Computed values

crystal; space group; method; remark; result
HfSn2S5Se; P3m1; r2SCAN+D3(BJ); -; volume of the unit cell (9 atoms) 209.3 Å³
HfZr2NbO8; Pmm2; DFT (PBE); -; "volume of the unit cell 135.1 Å³; number of formula units Z 1; volume per atom 11.26 Å³"
hcp Mn; P63/mmc; DFT (PBEsol); -; cell volume V (2 atoms) 20.63 Å³
rutile SnO2; P42/mnm; DFT-LDA; -; "cell volume 71.18 Å³; number of atoms in the cell 6; volume per atom 11.86 Å³"
LiHgI3; C2/m; DFT-LDA; -; "unit-cell volume 676.0 Å³; number of atoms in the cell 20"
WRu7; P-6m2; r2SCAN meta-GGA; -; volume of the unit cell (Z = 1) 110.2 Å³
CoTa2Ge2; C2/m; MACE-MPA-0 (machine-learned potential); -; cell volume (Z = 4) 302.1 Å³
dyscrasite (Ag3Sb); Pmm2; r2SCAN meta-GGA; -; "unit-cell volume 78.73 Å³; number of atoms in the cell 4"
Fr2LiF3; C2/m; r2SCAN meta-GGA; -; "volume of the conventional unit cell 529.2 Å³; number of atoms in the cell 24"
K2ScSbTeS3; Pm; DFT (PBEsol); -; unit cell volume (8 atoms) 209.9 Å³
Pb4SnGe; P4/mmm; SevenNet-l3i5 (machine-learned potential); -; "volume of the conventional unit cell 199.9 Å³; number of formula units Z 1"
Mo2V3Co; R-3m; SG4; -; "cell volume (hexagonal axes) 239.1 Å³; number of atoms in the cell 18"
SrMnSi2; Cmcm; r2SCAN meta-GGA; -; volume of the conventional unit cell (16 atoms) 326.2 Å³
TaPd2; Immm; r2SCAN+rVV10+SOC; -; unit cell volume (Z = 2) 92.27 Å³
ordered CdAl1.5In0.5Se4; C2; PET-MAD-S 1.6 (machine-learned potential); -; "cell volume 747.5 Å³; number of atoms in the cell 28"
cubic SiAs2; -; r2SCAN meta-GGA; -; unit cell volume (Z = 4) 222.0 Å³
LiScRu2O6; I-42m; WC; -; "unit cell volume 215.2 Å³; number of formula units Z 2"
RhAgCu5Ta; P4/mmm; r2SCAN meta-GGA; doubtful: the cells may differ in a second way, such as a distortion that only some of them made, so their differences needn't come from the stated change; "cell volume 107.6 Å³; number of formula units Z 1"
CsTl3Sn4S6; R3; r2SCAN+rVV10; -; "unit-cell volume (hexagonal axes) 1394 Å³; number of formula units Z 3"
TiWVC3; P3m1; r2SCAN+rVV10; -; "volume of the unit cell (Z = 1) 58.46 Å³; volume per atom 9.743 Å³"
Ti2W5Ru; P4/mmm; r2SCAN meta-GGA; -; unit cell volume (Z = 1) 124.4 Å³
CdAs2O6; P321; r2SCAN+rVV10; -; "unit cell volume (27 atoms) 282.4 Å³; volume per atom 10.46 Å³"
CrGaF6; R-3; MACE-MPA-0 (machine-learned potential); -; "cell volume (hexagonal axes, 24 atoms) 310.8 Å³; volume per atom 12.95 Å³"
TaMnNi5Rh; Pmmm; DFT (PBEsol); -; unit cell volume (Z = 1) 94.59 Å³
ZrSn2S4Se2; P3m1; PBE+D3(BJ); -; "cell volume V 207.6 Å³; number of atoms in the cell 9"
Zn8S5Se2Te; P3m1; DFT (PBEsol); -; "conventional cell volume 335.3 Å³; number of formula units Z 1; volume per atom 20.95 Å³"
TaPd17Zn7Al7; F-43m; r2SCAN meta-GGA; -; volume of the unit cell (128 atoms) 1836 Å³
Ag; Fm-3m; optB88-vdW; -; unit cell volume (4 atoms) 70.81 Å³
MgZn4Se3Te2; R3m; PET-MAD-S 1.6 (machine-learned potential); -; "volume of the conventional unit cell (hexagonal axes) 773.4 Å³; number of formula units Z 3; volume per atom 25.78 Å³"
Ta2O5; P4/nmm; HSE06 hybrid DFT; -; "unit cell volume (14 atoms) 198.7 Å³; volume per atom 14.19 Å³"
Fe2TeS6; P42/mnm; DFT (PBEsol); -; unit-cell volume (Z = 2) 320.8 Å³
cubic CsCdCl3; Pm-3m; r2SCAN meta-GGA; -; "unit cell volume 145.5 Å³; number of atoms in the cell 5"